DFT results

1. lanthanum hexaboride in Pm-3m, #221: r2SCAN unit cell volume (7 atoms) 71.60 Å³
2. PbCsCO3F in P-6m2, #187: SevenNet-0 (machine-learned potential) volume of the unit cell (Z = 1) 131.1 Å³
3. Fe2CuGeC2O4F12 in C2/c, #15: r²SCAN+rVV10 unit cell volume (Z = 4) 1126 Å³, volume per atom 12.80 Å³
4. NiPtFeMn in P4mm, #99: PBEsol (remark: doubtful) cell volume V 50.97 Å³, number of formula units Z 1
5. LaY2MgAu4 in R-3m: r2SCAN cell volume V (hexagonal axes) 555.8 Å³, number of atoms in the cell 24, volume per atom 23.16 Å³
6. WRh2O7 in P21, #4: r²SCAN+rVV10 volume of the unit cell 868.8 Å³, number of formula units Z 8
7. WNbRbO6 in Cc, #9: r2SCAN unit cell volume 565.2 Å³, number of formula units Z 4, volume per atom 15.70 Å³
8. Sn2Ge3Se5 in R-3m, #166: PET-MAD-S 1.6 (machine-learned potential) unit cell volume (hexagonal axes, 30 atoms) 731.0 Å³, volume per atom 24.37 Å³
9. Mg3CaB16 in Pm, #6: MACE-MPA-0 (machine-learned potential) conventional cell volume (Z = 1) 182.4 Å³
10. pyrite-type iron ditelluride: PBEsol unit-cell volume (Z = 4) 235.8 Å³
11. SnSc2MgN4 in Pmm2, #25: WC unit-cell volume 107.4 Å³, number of atoms in the cell 8
12. Cs6OTe2 in P-3m1, #164: r2SCAN conventional cell volume (9 atoms) 389.3 Å³, volume per atom 43.25 Å³